First-principles data

Ca2NiRuSn4 (space group Amm2, no. 38) was studied in r2SCAN meta-GGA, where its absorption of a small sphere in water (400 to 700 nm) equals 15 μm²/μm³ and its absorption of a small sphere in water (700 to 1350 nm) equals 7.1 μm²/μm³.
Ba3SnBr2 (space group Immm, no. 71) was studied in r2SCAN+rVV10, where its absorption of a small sphere in water (400 to 700 nm) equals 19 μm²/μm³ and its absorption of a small sphere in water (700 to 1350 nm) equals 7.3 μm²/μm³.
BaSrLa2Ir (space group P4/mmm, no. 123) was studied in r2SCAN meta-GGA, where its absorption of a small sphere in water (400 to 700 nm) equals 26 μm²/μm³ and its absorption of a small sphere in water (700 to 1350 nm) equals 7.4 μm²/μm³.
Ta2FeB2 (space group Cmmm, no. 65) was studied in r2SCAN meta-GGA, where its absorption of a small sphere in water (400 to 700 nm) equals 13 μm²/μm³ and its absorption of a small sphere in water (700 to 1350 nm) equals 4.4 μm²/μm³.
YRh4Ga6 (space group P-6m2, no. 187) was studied in r2SCAN meta-GGA, where its absorption of a small sphere in water (400 to 700 nm) equals 18 μm²/μm³ and its absorption of a small sphere in water (700 to 1350 nm) equals 4.6 μm²/μm³.
Within r2SCAN meta-GGA, Ti2CuGa (space group P4/mmm, no. 123) is found to have an absorption of a small sphere in water (400 to 700 nm) of 17 μm²/μm³ and an absorption of a small sphere in water (700 to 1350 nm) of 7.1 μm²/μm³.
Within r2SCAN meta-GGA, Mg3Ni2PdIn3 (space group P-62m) is found to have an absorption of a small sphere in water (400 to 700 nm) of 13 μm²/μm³ and an absorption of a small sphere in water (700 to 1350 nm) of 5.1 μm²/μm³.
Sc2NiAs2 (space group P6_3mc, no. 186) was studied in r2SCAN meta-GGA, where its absorption of a small sphere in water (400 to 700 nm) equals 14 μm²/μm³ and its absorption of a small sphere in water (700 to 1350 nm) equals 4.1 μm²/μm³.
Ba2CaPt7Al2 (space group R-3m, no. 166) was studied in r2SCAN meta-GGA, where its absorption of a small sphere in water (400 to 700 nm) equals 20 μm²/μm³ and its absorption of a small sphere in water (700 to 1350 nm) equals 4.9 μm²/μm³.
Within r2SCAN meta-GGA, Ni6AlB3 (space group Cmc2_1, no. 36) is found to have an absorption of a small sphere in water (400 to 700 nm) of 18 μm²/μm³ and an absorption of a small sphere in water (700 to 1350 nm) of 5.6 μm²/μm³.
Sc4Al3 (space group P6/mmm, no. 191) was studied in r2SCAN meta-GGA, where its absorption of a small sphere in water (400 to 700 nm) equals 23 μm²/μm³ and its absorption of a small sphere in water (700 to 1350 nm) equals 5.3 μm²/μm³.
Ni5InSe (space group P4/mmm, no. 123) was studied in r2SCAN meta-GGA, where its absorption of a small sphere in water (400 to 700 nm) equals 23 μm²/μm³ and its absorption of a small sphere in water (700 to 1350 nm) equals 3.9 μm²/μm³.